First-principles data

r2SCAN+rVV10 shifted to the HSE06 gap predicts that BaCaAgBi (space group F-43m) has a direct absorption at 589 nm of 26 per μm and an efficiency of an ideal solar cell 0.5 μm thick by direct absorption of 0.9 %. r2SCAN shifted to the HSE06 gap predicts that MgZrRhIn (space group F-43m) has a direct absorption at 589 nm of 61 per μm and an efficiency of an ideal solar cell 0.5 μm thick by direct absorption of 10.3 %. r2SCAN+rVV10 shifted to the HSE06 gap predicts that Ba4As2Se (space group Fd-3m) has a direct absorption at 589 nm of 0.45 per μm and an efficiency of an ideal solar cell 0.5 μm thick by direct absorption of 17.6 %. r2SCAN+U shifted to the HSE06 gap predicts that Tm2Mn2O7 (space group Fd-3m) has a direct absorption at 589 nm of 0.00 per μm and an efficiency of an ideal solar cell 0.5 μm thick by direct absorption of 7.0 %.